Computed values

With r²SCAN, we obtain for SnTi6Hf [Amm2] a plasma frequency of 1.89 eV, a rms Fermi velocity of 1.89 ×10⁵ m/s, a resistivity times mean free path of 28.0 ×10⁻¹⁶ Ω m², a lowest plasma frequency of 1.68 eV, a highest plasma frequency of 2.12 eV and a resistivity times mean free path along best axis of 22.9 ×10⁻¹⁶ Ω m².
With r²SCAN, we obtain for the (001) surface of Sr2AlO3F [P4/nmm] a surface ionization energy of 3.62 eV.
With r²SCAN, we obtain for Fe4C [Cmmm] a largest atomic moment of 2.56 μB, a magnetisation of 2.16 T, a size of the spin polarisation at Fermi level of 19 % and a lead of parallel spins over the best other order of 240 meV per magnetic atom.
With r²SCAN, we obtain for the (100) surface of Cu2Te3 [Pmma] a work function of 4.69 eV.
With GGA-PBEsol, we obtain for In2HgSeTe3 [P1] a volume of 32.9 Å³ per atom.
Calculations on Br-site Se (Se_Br) in Y3O4Br [Cmcm] with HSE yield a transition level above valence band (+1/0) of 0.66 eV, a transition level below conduction band (+1/0) of 5.12 eV, a transition level above valence band (0/-1) of 1.97 eV and a transition level below conduction band (0/-1) of 3.80 eV.
With r²SCAN, we obtain for AlAg4La [Cmmm] a states at the Fermi level of 0.44 per eV per atom.
Calculations on Ti2AgLa5O7S5 [Pnma] with r²SCAN yield an electrons per atom (filled shells, Ag 4d) of 9.8, a band centre from the valence band top (filled shells, Ag 4d) of -3.24 eV, an electrons per atom (filled shells, La 5d) of 1.4, a band centre from the valence band top (filled shells, La 5d) of -3.12 eV, an electrons per atom (filled shells, La 4f) of 0.2 and a band centre from the valence band top (filled shells, La 4f) of -2.12 eV.